niobium trialuminide (space group No. 123)
functional: r2SCAN+rVV10
unit cell volume: 65.72 Å³
number of formula units Z: 1

Ba6AuInN2 (space group P21/m)
functional: DFT-r2SCAN
unit cell volume: 690.0 Å³
number of formula units Z: 2
volume per atom: 34.50 Å³

Ba4CuO4 (space group No. 63)
functional: DFT-r2SCAN
unit cell volume: 2920 Å³
number of atoms in the cell: 144

zinc germanium dinitride (space group No. 26)
functional: DFT-r2SCAN
unit cell volume (8 atoms): 90.56 Å³

YCo(BO3)2 (space group No. 148)
functional: r2SCAN+U
unit cell volume (hexagonal axes): 291.9 Å³
number of atoms in the cell: 30

InGaSe2 (space group No. 156)
functional: vdW-DF
unit cell volume (8 atoms): 248.7 Å³
volume per atom: 31.08 Å³

K2ZrTeO6 (space group No. 225)
functional: LDA+U
unit cell volume: 504.4 Å³
number of formula units Z: 4

potassium orthomolybdate (space group No. 62)
functional: DFT-r2SCAN
unit cell volume (28 atoms): 525.3 Å³

Na2CrMoO4 (space group P2/m)
functional: r2SCAN+U
unit cell volume (Z = 1): 87.68 Å³

Zr4Pt3NiGe4 (space group No. 160)
functional: PET-OMat-S (machine-learned potential)
unit cell volume (hexagonal axes, Z = 3): 692.0 Å³

beta1-trinickel silicide
functional: DFT-PBE
unit cell volume (Z = 1): 43.08 Å³
volume per atom: 10.77 Å³

Pd2Tl (space group No. 62)
functional: DFT-r2SCAN
unit cell volume: 208.8 Å³
number of atoms in the cell: 12

Rb3SbF6 (space group No. 146)
functional: optB86b-vdW
unit cell volume (hexagonal axes, 30 atoms): 617.7 Å³

KPd3BiS2 (space group No. 166)
functional: DFT-r2SCAN
unit cell volume (hexagonal axes, Z = 3): 467.5 Å³
volume per atom: 22.26 Å³

NbNi4Ga (space group C2/m)
functional: DFT-HSE06
remark: doubtful: it relaxed to a cell whose proportions differ from the given one's by over 8%
unit cell volume: 146.0 Å³
number of atoms in the cell: 12
volume per atom: 12.17 Å³

Rb3PmF6 (space group P21/c)
functional: DFT-r2SCAN
unit cell volume: 432.6 Å³
number of atoms in the cell: 20

BaAu2GeSeS3 (space group No. 1)
functional: r2SCAN+rVV10
unit cell volume: 203.0 Å³
number of formula units Z: 1
volume per atom: 25.37 Å³

Ti3AlC2N2 (space group No. 156)
functional: AM05
unit cell volume: 88.99 Å³
number of formula units Z: 1

cubic antiperovskite Ca3GeO
functional: DFT-HSE06
unit cell volume (Z = 1): 104.9 Å³
volume per atom: 20.99 Å³

BaZn2AlGe (space group No. 5)
functional: PET-OMat-S (machine-learned potential)
unit cell volume: 224.3 Å³
number of formula units Z: 2

cadmium monoxide (space group No. 194)
functional: DFT-PBEsol
unit cell volume: 52.96 Å³
number of formula units Z: 2

scheelite erbium vanadate
functional: DFT-r2SCAN
unit cell volume: 275.5 Å³
number of atoms in the cell: 24

MoRu3 (space group No. 139)
functional: SCAN+rVV10
unit cell volume: 111.0 Å³
number of atoms in the cell: 8

LaPd4Te2 (space group No. 136)
functional: DFT-r2SCAN
unit cell volume (Z = 2): 283.9 Å³